Cs3VBr6 (R-3c) / r²SCAN+U+rVV10 / cell volume (hexagonal axes) 2413 Å³ / number of formula units Z 6 / volume per atom 40.22 Å³
Mn$_{2}$Ga$_{2}$Se$_{5}$ (P-3m1) / r²SCAN+rVV10 / conventional cell volume 205.8 Å³ / number of formula units Z 1
AgLiCuS$_{2}$ (I-4m2) / PET-OMat-S (machine-learned potential) / volume of the unit cell 165.6 Å³ / number of atoms in the cell 10
Sn5Si3 (Amm2) / PET-OMAD-S (machine-learned potential) / cell volume 458.0 Å³ / number of formula units Z 2 / volume per atom 28.62 Å³
carlinite (dithallium sulfide) / r²SCAN-L / volume of the conventional unit cell (hexagonal axes, Z = 27) 2557 Å³
Ge$_{3}$Te$_{2}$O$_{12}$ (P2$_{1}$/c) / HSEsol / conventional cell volume 900.3 Å³ / number of atoms in the cell 68 / volume per atom 13.24 Å³
RbSc5Te8 (C2/m) / HSE06 hybrid DFT / volume of the unit cell 895.2 Å³ / number of formula units Z 2
V$_{2}$NbCu$_{3}$ (P4/mmm) / rev-vdW-DF2 / cell volume 79.42 Å³ / number of atoms in the cell 6 / volume per atom 13.24 Å³
CuSi$_{23}$O$_{48}$ (C2) / r²SCAN0 / volume of the conventional unit cell (144 atoms) 1809 Å³
α-Al2O3 (R-3c) / DFT-LDA / unit cell volume (hexagonal axes, Z = 6) 251.3 Å³
MnPTe3 (C2/m) / rev-vdW-DF2 / volume of the unit cell 523.9 Å³ / number of formula units Z 4
BaSr$_{2}$S$_{3}$ (Immm) / HSE06 hybrid DFT / cell volume V (12 atoms) 351.8 Å³ / volume per atom 29.32 Å³
Fe3Al2Si3O12 (Ia-3d) / r²SCAN0 / conventional cell volume 1506 Å³ / number of atoms in the cell 160
ScGaN2 (R-3m) / DFT-LDA / unit cell volume (hexagonal axes) 240.6 Å³ / number of formula units Z 6
PbGe3 (I-42d) / r²SCAN+rVV10+SOC / conventional cell volume 424.0 Å³ / number of atoms in the cell 16 / volume per atom 26.50 Å³
HfAuCu (P4/nmm) / TM / unit cell volume 98.27 Å³ / number of atoms in the cell 6
Li8SrPb3Ge4S16 (I-4m2) / r2SCAN meta-GGA / cell volume 1342 Å³ / number of atoms in the cell 64
Cu$_{6}$AlSn (Pmm2) / PET-OMAD-S (machine-learned potential) / cell volume (Z = 1) 103.1 Å³
Ce3Ga3Ge2O10S3 (P-62c) / vdW-DF3-opt2 / cell volume 653.1 Å³ / number of atoms in the cell 42
FeGe2 (I4/mcm) / DFT (PBEsol) / unit-cell volume (12 atoms) 165.5 Å³
Bi$_{4}$Se$_{3}$S$_{3}$ (P2/m) / r²SCAN+D4 / cell volume 279.0 Å³ / number of formula units Z 1
PdNiGe2 (Pmn21) / DFT (PBEsol) / unit cell volume (8 atoms) 116.4 Å³
Ag$_{2}$Cd$_{2}$InGa (Pm) / r2SCAN meta-GGA / unit-cell volume (6 atoms) 119.8 Å³
InAl$_{5}$As$_{6}$ (P3m1) / GFN1-xTB (tight binding) / unit-cell volume (12 atoms) 268.2 Å³
Zr8C4N3 (C2/m) / r2SCAN meta-GGA / conventional cell volume (Z = 2) 404.4 Å³
Pb$_{4}$Cd$_{2}$S$_{3}$Se$_{3}$ (C2/m) / HSE06 hybrid DFT / unit cell volume 620.6 Å³ / number of formula units Z 2
HfTiCN (Pmma) / DFT (PBEsol) / unit cell volume (8 atoms) 86.92 Å³ / volume per atom 10.87 Å³
Y$_{2}$HfZn$_{6}$ (P6/mmm) / r2SCAN meta-GGA / cell volume (9 atoms) 167.5 Å³
Na$_{2}$GaAlO$_{4}$ (I-4) / WC / unit cell volume 202.9 Å³ / number of formula units Z 2 / volume per atom 12.68 Å³
Mg2PdGa (P63/mmc) / r2SCAN meta-GGA / unit-cell volume (Z = 2) 143.7 Å³ / volume per atom 17.96 Å³
CaPbTe$_{2}$ (R-3m) / PET-OMAD-S (machine-learned potential) / volume of the unit cell (hexagonal axes) 392.5 Å³ / number of formula units Z 3
Zr$_{2}$Ti$_{2}$TeSe$_{4}$S$_{3}$ (Pm) / r²SCAN+D3(BJ) / unit-cell volume 282.3 Å³ / number of formula units Z 1